compound  space group  case  method  remark  result
monoclinic CrPSeS3  C2/m  -  r²SCAN+rVV10  -  elastic modulus c44 10.3 GPa; elastic modulus c55 10.1 GPa; elastic modulus c66 48.6 GPa; elastic modulus c15 0.4 GPa; elastic modulus c25 3.8 GPa; elastic modulus c35 -1.5 GPa
Y/ZnTe(001) metal-semiconductor junction  -  -  r²SCAN with HSE06 band edges  this method failed a lab check: a barrier's change between two contacts on one III–V crystal; this method failed a lab check: a barrier's change between two nitrides or other such compounds on Si or Ge  n-type SBH 0.667 eV; p-type SBH 1.29 eV
double perovskite La2MgGeO6  -  Ca_La center  r²SCAN with HSE06 band edges  -  ZPL of the conduction-band-to-defect transition (initial charge state 0) 5.17 eV; Franck–Condon shift for electron capture at charge 0 1.27 eV; average phonon energy ⟨ħω⟩ for electron trapping at a defect of charge 0 56 meV; lower bound on the HR factor for electron capture at charge 0 22.9; configuration-coordinate crossing-point barrier for electron capture by the 0 charge state 2.99 eV; PL peak position for radiative electron capture by the 0 charge state 3.90 eV
tetragonal intermetallic Zr2Ni2In  P4_2/mnm  -  DFT (r2SCAN)  -  EFG tensor eigenvalue Vzz for Ni 4.41 ×10²¹ V/m²; η of the EFG at Ni 0.73; magnitude of e²qQ/h at the Ni site 17.3 MHz; highest NQR transition frequency for Ni 9.36 MHz; EFG tensor eigenvalue Vzz for In 11.3 ×10²¹ V/m²; η of the EFG at In 0.00
film of tetragonal NbAs(001) on tetragonal Mo5Si3(100)  -  -  r²SCAN+rVV10  -  minimum interfacial distance 2.53 Å
tetragonal intermetallic Ti2Cu3  I4/mmm  +2.25% shear strain between [001] and [100]  DFT (LDA)  doubtful  E_strain 1.540 meV per atom; τ 1.716 GPa
trigonal intermetallic Sr6RhPt  P-31c  Al_Pt center, 1 in 4  DFT (r2SCAN)  -  substitution energy 2.47 eV
Rb2NaMgCl5  Cmc21  -  r²SCAN+rVV10  -  volume per atom 27.4 Å3/atom